Calculated properties

GdAg15Hg8CdGe7Te16Se16 in P1
functional: HSE
theoretical bandgap: 0.71 eV

Li3Pt2As (lithium platinum arsenide) in I41/amd
functional: r²SCAN
unscreened Drude plasma frequency ħω_p: 3.94 eV
smallest principal Drude plasma energy ħω_p: 3.24 eV
lowest plasmon energy ħω_pl: 12.86 eV
quasi-static Q_LSPR (−ε1/ε2) at 633 nm: 0.04
solar absorptance of an opaque sample: 43 %
T_lum (film thickness 10 nm): 23 %

chalcopyrite zinc germanium arsenide(101) surface, top layer a half-occupied layer of As, then Zn, As and Ge, from the bulk band edges
functional: r²SCAN
surface ionization energy: 4.67 eV

Bi2In4S9 (bismuth indium sulfide) in P21/m, conduction electrons
functional: r²SCAN with spin–orbit coupling
absolute Seebeck coefficient S(T = 600 K) at doping level N = 1e+18 cm⁻³: -620 μV/K
absolute Seebeck coefficient S(T = 600 K) at doping level N = 1e+19 cm⁻³: -422 μV/K
absolute Seebeck coefficient S(T = 600 K) at doping level N = 1e+20 cm⁻³: -224 μV/K
absolute Seebeck coefficient S(T = 600 K) at doping level N = 1e+21 cm⁻³: -42 μV/K

Zn3BeO4 (zinc beryllium oxide) in Pmn21, (010) surface, top layer O, then Zn, from the bulk band edges
functional: HSE
surface ionization energy: 7.47 eV

intermetallic HfTa2Al2 in P4/mbm
functional: r²SCAN
density of states at the Fermi energy: 0.48 per eV per atom

CuAu(101) deposited on rutile-type SnO2(110)
functional: r²SCAN+rVV10
remark: this method failed a lab check: a work of adhesion's change between two substrates
interface separation energy: 1.39 J/m^2
interfacial work of adhesion (bounded above by 2γ of the metal): 1.39 J/m^2
contact angle θ: 91 deg

tetragonal AlInP2(001) [zincblende (100)] covered by tetragonal ZnSiAs2(100), coincidence cell 4
functional: r²SCAN+rVV10
d_min across the interface: 2.34 Å
interfacial dipole: -0.37 eV

Ba2Ga2Ge2As in C2/m
functional: r²SCAN
4p-projected local density of states at the Fermi level per eV per arsenic atom: 0.087

crystalline Ru on amorphous HfO2 with 7 O/nm² between them
functional: r²SCAN with HSE06 band edges
remark: a learned potential made the glass; doubtful
hole Schottky barrier: 2.419 eV

Cs2SrCaBr6 (cesium strontium calcium bromide) in Fm-3m
functional: GGA-PBEsol
minimum optical phonon frequency ω_min at the Γ point (imaginary modes negative): -29.73 cm^-1

intermetallic Ru2ZnGa in I4/mmm
functional: HISS
theoretical bandgap: 0.00 eV

Na3Mg(CO3)2Cl in Fd-3
functional: r²SCAN
total (electronic + ionic) dielectric constant: 5.6

calcium metagermanate perovskite in Pnma, at T = 300 K
functional: r²SCAN
third-order force as a percentage of the second-order force for classical thermal displacements: 14
percentage contribution of four-phonon processes to the scattering of heat-carrying phonons: 7
off-diagonal contribution to lattice thermal conductivity in percent: 9

zinc-blende GaP in F-43m, interstitial H
functional: HSE
total magnetic moment in charge state +1: 0 Bohr magnetons
total magnetic moment in charge state -1: 0 Bohr magnetons

CaMnHf2Se6 (calcium manganese hafnium selenide) in C2
functional: r²SCAN
average volume per atom: 26.2 Å³/atom